DFT results

## Cu2 Ga1 Ni3 (Cmmm, orthorhombic)
DFT (r2SCAN) results
unit-cell volume (12 atoms): 134.0 Å³
volume per atom: 11.17 Å³

## PdRhNi2AsP (P4mm)
r2SCAN-L results
cell volume V: 79.22 Å³
number of formula units Z: 1
volume per atom: 13.20 Å³

## Cs4 Pa1 Se4 (I-42m, tetragonal)
r2SCAN+rVV10 results
unit cell volume: 794.7 Å³
number of formula units Z: 2

## Ag1 Au3 La2 (Pmm2, orthorhombic)
DFT (PBEsol) results
unit cell volume (6 atoms): 140.3 Å³

## Sr2PtCu3Ga4 (P-4m2)
DFT (r2SCAN) results
unit cell volume: 189.6 Å³
number of atoms in the cell: 10

## RbNiScF6 (Imma)
r2SCAN+U results
conventional cell volume: 585.4 Å³
number of formula units Z: 4
volume per atom: 16.26 Å³

## alpha-SnWO4
DFT (r2SCAN) results
cell volume (Z = 4): 330.7 Å³
volume per atom: 13.78 Å³

## Ge2Si3 (C2/m)
GFN1-xTB (tight binding) results
unit cell volume: 457.3 Å³
number of formula units Z: 4